orthorhombic Sc2FeNiGa4 (space group Amm2) was studied in r²SCAN, where its electrons per atom (filled shells, Ga 4s) equals 1.1, its band centre from the Fermi level (filled shells, Ga 4s) equals -6.84 eV, its electrons per atom (filled shells, Ga 4p) equals 2.5 and its band centre from the Fermi level (filled shells, Ga 4p) equals -3.19 eV.

Within r²SCAN, monoclinic La8FeAg2 (space group C2/m) is found to have an electrons per atom (filled shells, Ag 4d) of 9.7 and a band centre from the Fermi level (filled shells, Ag 4d) of -5.15 eV.

Within r²SCAN, Cs2ThF6 (space group Immm) is found to have an electrons per atom (filled shells, Cs 5p) of 5.9, a band centre from the valence band top (filled shells, Cs 5p) of -4.26 eV, an electrons per atom (filled shells, Th 6d) of 1.1, a band centre from the valence band top (filled shells, Th 6d) of -1.95 eV, an electrons per atom (filled shells, Th 5f) of 0.6 and a band centre from the valence band top (filled shells, Th 5f) of -0.94 eV.

triclinic PdTeICl (space group P-1) was studied in r2SCAN+rVV10, where its electrons per atom (filled shells, Pd 4d) equals 9.1, its band centre from the valence band top (filled shells, Pd 4d) equals -2.97 eV, its electrons per atom (filled shells, Te 5s) equals 1.9, its band centre from the valence band top (filled shells, Te 5s) equals -11.30 eV, its electrons per atom (filled shells, Te 5p) equals 3.6 and its band centre from the valence band top (filled shells, Te 5p) equals -3.70 eV.

orthorhombic Co6Al5Si (space group Cmmm) was studied in r²SCAN, where its electrons per atom (filled shells, Co 3d) equals 8.1, its band centre from the Fermi level (filled shells, Co 3d) equals -2.14 eV, its electrons per atom (filled shells, Al 3p) equals 2.3, its band centre from the Fermi level (filled shells, Al 3p) equals -4.62 eV, its electrons per atom (filled shells, Si 3p) equals 2.9 and its band centre from the Fermi level (filled shells, Si 3p) equals -5.12 eV.

NbCrMnGa (space group F-43m) was studied in r²SCAN, where its electrons per atom (filled shells, Ga 4s) equals 1.1, its band centre from the Fermi level (filled shells, Ga 4s) equals -7.54 eV, its electrons per atom (filled shells, Ga 4p) equals 2.6 and its band centre from the Fermi level (filled shells, Ga 4p) equals -3.25 eV.

orthorhombic Li2PtH2 (space group Immm) was studied in r²SCAN, where its electrons per atom (filled shells, Pt 5d) equals 9.2, its band centre from the Fermi level (filled shells, Pt 5d) equals -3.51 eV, its electrons per atom (filled shells, H 1s) equals 1.3 and its band centre from the Fermi level (filled shells, H 1s) equals -5.86 eV.

triclinic CuAu8Al2 (space group P-1) was studied in r²SCAN, where its electrons per atom (filled shells, Cu 3d) equals 9.8, its band centre from the Fermi level (filled shells, Cu 3d) equals -2.16 eV, its electrons per atom (filled shells, Au 5d) equals 9.7, its band centre from the Fermi level (filled shells, Au 5d) equals -4.81 eV, its electrons per atom (filled shells, Al 3p) equals 2.5 and its band centre from the Fermi level (filled shells, Al 3p) equals -4.42 eV.

Within r²SCAN, orthorhombic Zr2PdCu (space group Amm2) is found to have an electrons per atom (filled shells, Zr 4d) of 3.0, a band centre from the Fermi level (filled shells, Zr 4d) of -2.09 eV, an electrons per atom (filled shells, Pd 4d) of 9.1, a band centre from the Fermi level (filled shells, Pd 4d) of -4.16 eV, an electrons per atom (filled shells, Cu 3d) of 9.6 and a band centre from the Fermi level (filled shells, Cu 3d) of -3.54 eV.

Within r2SCAN+rVV10, monoclinic PdTiSe2 (space group P21/c) is found to have an electrons per atom (filled shells, Pd 4d) of 9.1, a band centre from the Fermi level (filled shells, Pd 4d) of -3.46 eV, an electrons per atom (filled shells, Ti 3d) of 2.7, a band centre from the Fermi level (filled shells, Ti 3d) of -2.71 eV, an electrons per atom (filled shells, Se 4p) of 4.5 and a band centre from the Fermi level (filled shells, Se 4p) of -3.39 eV.

Within r²SCAN, orthorhombic La5Ge2C2 (space group Pbam) is found to have an electrons per atom (filled shells, Ge 4p) of 3.1, a band centre from the Fermi level (filled shells, Ge 4p) of -1.58 eV, an electrons per atom (filled shells, C 2p) of 3.0 and a band centre from the Fermi level (filled shells, C 2p) of -3.90 eV.

orthorhombic Ca3Cu3Ga8 (space group Immm) was studied in r²SCAN, where its electrons per atom (filled shells, Cu 3d) equals 9.7, its band centre from the Fermi level (filled shells, Cu 3d) equals -3.30 eV, its electrons per atom (filled shells, Ga 4s) equals 1.2, its band centre from the Fermi level (filled shells, Ga 4s) equals -6.62 eV, its electrons per atom (filled shells, Ga 4p) equals 2.5 and its band centre from the Fermi level (filled shells, Ga 4p) equals -3.13 eV.

Within r²SCAN, hexagonal Ta4AuC2P (space group P-6m2) is found to have an electrons per atom (filled shells, P 3p) of 3.7 and a band centre from the Fermi level (filled shells, P 3p) of -4.61 eV.

Within r²SCAN, Y2Ni4ZnSi3 (space group P-4m2) is found to have an electrons per atom (filled shells, Y 4d) of 2.3, a band centre from the Fermi level (filled shells, Y 4d) of -2.74 eV, an electrons per atom (filled shells, Ni 3d) of 8.9, a band centre from the Fermi level (filled shells, Ni 3d) of -2.20 eV, an electrons per atom (filled shells, Zn 3d) of 9.9 and a band centre from the Fermi level (filled shells, Zn 3d) of -7.42 eV.

Within r²SCAN, rhombohedral Mg2Fe3Sn (space group R-3m) is found to have an electrons per atom (filled shells, Fe 3d) of 6.8, a band centre from the Fermi level (filled shells, Fe 3d) of -2.51 eV, an electrons per atom (filled shells, Sn 5s) of 1.5, a band centre from the Fermi level (filled shells, Sn 5s) of -8.52 eV, an electrons per atom (filled shells, Sn 5p) of 3.7 and a band centre from the Fermi level (filled shells, Sn 5p) of -3.79 eV.

monoclinic Sr6BiSb2I3 (space group C2/m) was studied in r2SCAN+rVV10, where its electrons per atom (filled shells, Bi 6s) equals 1.8, its band centre from the valence band top (filled shells, Bi 6s) equals -9.33 eV, its electrons per atom (filled shells, Bi 6p) equals 5.0, its band centre from the valence band top (filled shells, Bi 6p) equals -0.65 eV, its electrons per atom (filled shells, Sb 5s) equals 1.8 and its band centre from the valence band top (filled shells, Sb 5s) equals -7.76 eV.